CdNa6O4 (space group P42/nmc) (at 300 K) was studied in r²SCAN, where its lattice thermal conductivity (a) equals 3.5 W/(m K), its lattice thermal conductivity (b) equals 3.5 W/(m K) and its lattice thermal conductivity (c) equals 3.3 W/(m K). Within r²SCAN+rVV10, Sn2Zn2As3P (space group C2) is found to have an energy above hull of 2 meV/atom, a cohesive energy of 3.13 eV/atom, a density of 5.34 g/cm³ and a formation energy with spin-orbit coupling of -0.250 eV/atom. Within r²SCAN+SOC, Hg3SeS2 (space group Cmc21) (remark: The undoped crystal's own electrons and holes change the coefficient by 10 μV/K or more up to 10¹⁹ per cm³ at 300 K, up to 10²⁰ at 600 K and up to 10²⁰ at 900 K, and the second set's often at heavier doping and lower temperature too. Those values, of which some even have their sign reversed, hang on the gap, and on giving electrons and holes the same relaxation time. r2SCAN can close a real gap. HSE06 gives these bands a gap of 0.23 eV) is found to have a undoped conductivity over relaxation time (c, 300 K) of 0.67 ×10¹⁸ per Ω m s, a undoped conductivity over relaxation time (c, 600 K) of 1.8 ×10¹⁸ per Ω m s and a undoped conductivity over relaxation time (c, 900 K) of 3.4 ×10¹⁸ per Ω m s. Within r²SCAN, Y2C3 (space group I-43d) is found to have a colour CIELAB (L*) of 82, a colour CIELAB (a*) of -9, a colour CIELAB (b*) of 33 and a colour CIELAB (C*) of 34. UHg3Se2F6 (space group C2/m) was studied in r²SCAN+rVV10, where its electron effective mass equals 2.90 electron masses. Bi3Sr9N2 (space group P-3m1) was studied in r²SCAN+rVV10, where its mean interband ε2 from 800 to 2500 nm equals 8.2. CdBaAs2O7 (space group P-1) was studied in r²SCAN, where its rms displacement at 298 K (As, a) equals 0.080 Å, its rms displacement at 298 K (As, b) equals 0.085 Å, its rms displacement at 298 K (As, c) equals 0.086 Å, its rms displacement at 298 K (O, a) equals 0.112 Å, its rms displacement at 298 K (O, b) equals 0.110 Å and its rms displacement at 298 K (O, c) equals 0.106 Å. PdHfP (space group P-62m) was studied in r²SCAN, where its states at Fermi level with spin-orbit coupling equals 0.50 per eV per atom. Tin diffusing interstitially in indium(III) phosphide (zinc-blende, doubly positive) was studied in RPA+ on r²SCAN's orbitals, where its migration barrier (in all three dimensions) equals 0.87 eV. Within r²SCAN, BaFeIrO6 (space group P312) (at 1.5 GPa) (remark: doubtful) is found to have an elastic constant C44 of 37.88 GPa, a largest spin moment on one atom of 2.202 μB, a Poisson's ratio (Hill average) of 0.334, a longitudinal speed of sound in a polycrystal of 5.093 km/s, a transverse speed of sound in a polycrystal of 2.543 km/s and an elastic Debye temperature of 352.5 K. chalcopyrite cadmium silicon arsenide was studied in Boltzmann equation in r²SCAN, where its share of the lattice thermal conductivity that is tunnelling between modes at 300 K by the Boltzmann equation in r2SCAN equals 1.54 %, its ratio of the best direction's lattice thermal conductivity to the worst's at 300 K by the Boltzmann equation in r2SCAN equals 1.11, its lattice thermal conductivity in its worst direction at 300 K by the Boltzmann equation in r2SCAN equals 7.09 W/(m K), its mean width of the phonons, as a share of their frequency, in r2SCAN at 300 K equals 1.0 % and its mean lattice thermal conductivity in r2SCAN at 300 K equals 7.61 W/(m K). Within r²SCAN, SrCa3Ir2Ag2N2 (space group Pmna) is found to have a density of states within about 0.4 eV of the Fermi level of 0.367 states/eV per atom and an energy relative to the Fmmm order of -4.277 meV/atom.